Computed values

Compound & Symmetry & System & Method & Transition level above valence band (+1/-1) [eV] & Transition level below conduction band (+1/-1) [eV] \\
\hline
Bi$_{2}$O$_{7}$Si$_{2}$ & C2/m, monoclinic & Bi-site Pb & DD-RSH-CAM & 1.50 & 3.01 \\